| Crystal | Space group | Functional | Remark | Result |
|---|---|---|---|---|
| MnReGa2Si2 | Imma, #74 | HISS | - | cell volume V (Z = 4) 306.6 Å³ |
| Mg3Sb2As2P2 | Cmm2, #35 | MACE-MPA-0 (machine-learned potential) | - | cell volume V 485.8 Å³; number of formula units Z 2 |
| zinc-blende SnGe | - | revPBE | - | cell volume V (8 atoms) 250.2 Å³ |
| Ru2CoNiSi8 | Cm | DFT-PBEsol | - | cell volume V (Z = 2) 325.9 Å³ |
| SnSi3 | Fmm2, #42 | DFT-PBEsol | - | cell volume V (16 atoms) 392.0 Å³; volume per atom 24.50 Å³ |
| Au2P3 | C2/m, #12 | DFT-PBEsol | - | cell volume V (Z = 4) 371.1 Å³ |
| La3Ru3Zn8 | Immm, #71 | DFT-r2SCAN | - | cell volume V (28 atoms) 532.3 Å³ |
| KPt2Zn4 | P4/mmm | DFT-r2SCAN | - | cell volume V 148.7 Å³; number of atoms in the cell 7 |
| ZnZrF6 | R-3, #148 | optB88-vdW | doubtful: it relaxed to a cell whose proportions differ from the given one's by over 8% | cell volume V (hexagonal axes, Z = 3) 329.5 Å³ |
| C18H17FO4 | P-1 | r²SCAN+rVV10 | - | cell volume V (80 atoms) 693.6 Å³; volume per atom 8.670 Å³ |
| InLiO | P4/mmm, #123 | DFT-PBE | - | cell volume V (Z = 1) 41.48 Å³ |
| LiCr(CO3)2 | R-3, #148 | r²SCAN+U | - | cell volume V (hexagonal axes, Z = 3) 270.9 Å³ |
| 9R-ZnS | R3m | DFT-HSE06 | - | cell volume V (hexagonal axes, Z = 9) 359.5 Å³ |
| LiBiSb7InTe14 | Pm, #6 | DFT (LDA) | - | cell volume V (24 atoms) 724.5 Å³; volume per atom 30.19 Å³ |
| C24H12Cl6 | P-1, #2 | rVV10 | - | cell volume V (Z = 2) 1058 Å³; volume per atom 12.59 Å³ |
| Be2TeSe | P-4m2, #115 | SevenNet-0 (machine-learned potential) | - | cell volume V 80.37 Å³; number of atoms in the cell 4; volume per atom 20.09 Å³ |
| CuAgGa4As2Te4 | C222, #21 | PET-MAD-S 1.6 (machine-learned potential) | - | cell volume V (Z = 2) 646.6 Å³ |
| Co2Al5 | C2/m | HISS | - | cell volume V (Z = 2) 178.5 Å³ |
| Rh3CoGa4 | P4/mmm | DFT-PBEsol | - | cell volume V (8 atoms) 103.6 Å³ |
| Mg2Zn3S5 | R3m, #160 | DFT-PBEsol | - | cell volume V (hexagonal axes) 614.8 Å³; number of formula units Z 3 |
| KOs2O6 | P-31m, #162 | DFT-r2SCAN | - | cell volume V 138.2 Å³; number of atoms in the cell 9 |
| Hf3Se2Te4 | P-3m1, #164 | rVV10 | - | cell volume V (9 atoms) 264.5 Å³ |
| Mn2In3 | P4/m, #83 | DFT-r2SCAN | not the ground state | cell volume V (10 atoms) 202.9 Å³ |
| Zr3ZnN | Cmcm, #63 | DFT-r2SCAN | - | cell volume V 342.2 Å³; number of formula units Z 4; volume per atom 17.11 Å³ |